DFT results

Crystal	Space group	Theory	r2SCAN electronic dielectric constant	measured
trigonal GaTeI	P3m1, trigonal	r²SCAN	6.37	-
Na2ZnTiO4	P2/c	r²SCAN	4.05	-
tetragonal silicon(IV) oxide (SiO2)	I-42d, tetragonal	r²SCAN	2.13	SiO2 (amorphous): electronic permittivity 2.25
rhombohedral BaSrNH	R3m, rhombohedral	r²SCAN	5.85	-